AlGaSiO5 (Pc) by PBE -> volume of the conventional unit cell (32 atoms) 370.8 Å³
TiZrSr2O6 (P4/mmm) by AM05 -> volume of the conventional unit cell 131.0 Å³, number of formula units Z 1
InNi2OF5 (I41md) by r²SCAN+U -> volume of the conventional unit cell 866.9 Å³, number of formula units Z 8
Ga5CoCe (P4/mmm) by r²SCAN -> volume of the conventional unit cell 123.3 Å³, number of atoms in the cell 7, volume per atom 17.62 Å³
half-Heusler RhHfSb by r²SCAN -> volume of the conventional unit cell 245.4 Å³, number of formula units Z 4
CoCs2P2 (Cmcm) by r²SCAN -> volume of the conventional unit cell 604.2 Å³, number of atoms in the cell 20
Sn (Pm-3m) by PBEsol+D3(BJ) -> volume of the conventional unit cell (1 atom) 26.64 Å³
Sr2SiAs2TeO12 (C2/m) by HSE06 -> volume of the conventional unit cell (72 atoms) 908.6 Å³